## Mg2CrSbO6 in P21/m
HSE06 results
size of the largest magnetic moment inside any chromium atomic sphere: 2.47 μ_B

## MgMnRhPt, (110)-cut slab, thickness ≈ 9 Å, Li substituted for the outermost Mg
HISS results
calculated bandgap energy: 0.00 eV

## Sb2Si3S9 in P63/m, biaxially strained by -2% in the (0001) plane
r²SCAN+D3(BJ) results
mean atomic volume: 25.0 Å³ per atom

## ScSbSe2 in P21/m
r²SCAN+rVV10 results
mean atomic volume: 29.3 Å³ per atom